| Crystal | Space group | Case | Theory | Lowest optical phonon frequency at Γ (imaginary shown as negative) [cm^-1] |
|---|---|---|---|---|
| NbOsBi | F-43m | on the lattice of NbOsSb | HSE12 | 186.5 |
| rock-salt InP | - | [111] axis strained by -2.25%, remaining dimensions unchanged | GGA-PBEsol | 183.3 |